Simulation summary

At the PBEsol level, Ti₂HfRh₃ in P4/mmm shows an enthalpy of formation of -0.77 eV atom⁻¹.

At the r²SCAN level, LiEuAs₂O₇ in P1 shows an enthalpy of formation of -1.97 eV atom⁻¹.

According to r²SCAN, a randomly mixed alloy of YGe₀.₅Ga₀.₅ in Cmcm has an enthalpy of formation of -0.90 eV atom⁻¹.

According to PBEsol, Mo6InSi in P4/mmm has an enthalpy of formation of 0.12 eV atom⁻¹.